Computed values

| formula | symmetry | method | result |
|---|---|---|---|
| wurtzite zinc telluride | P6₃mc, no. 186 | Stillinger-Weber (force field) | unit cell volume (Z = 2) 113.5 Å³ |
| InAg₂Y₃ | P4/mmm, no. 123 | r2SCAN+SOC | volume of the unit cell (6 atoms) 148.5 Å³ |
| LuZnGaO4 | R3m | HSE | cell volume V (hexagonal axes) 252.6 Å³; number of formula units Z 3; volume per atom 12.03 Å³ |
| CrSrTeO₆ | P312, no. 149 | r²SCAN | cell volume V (9 atoms) 122.4 Å³; volume per atom 13.60 Å³ |
| ZrTiN₂ | P-6m2, no. 187 | PET-OMAD-S (machine-learned potential) | unit cell volume 42.08 Å³; number of formula units Z 1 |
| NbTe4 | P4/mcc | GGA-PBE | unit cell volume (Z = 2) 311.0 Å³ |
| Hg5Pb | Pmmn | r2SCAN+rVV10 | cell volume (Z = 2) 302.9 Å³ |
| NiFe₄Hf | F-43m, no. 216 | HSE | cell volume (24 atoms) 331.0 Å³ |